Calculated properties

DFT-r2SCAN predicts that PrAu2Si2 (I4/mmm, No. 139) has a vibrational contribution to the entropy at 50 K of 32.5 J/(mol K), a vibrational contribution to the entropy at 100 K of 78.5 J/(mol K), a vibrational contribution to the entropy at 200 K of 145.5 J/(mol K), a vibrational contribution to the entropy at 298 K of 190.5 J/(mol K), a vibrational contribution to the entropy at 600 K of 274.5 J/(mol K) and a vibrational contribution to the entropy at 1000 K of 337.5 J/(mol K).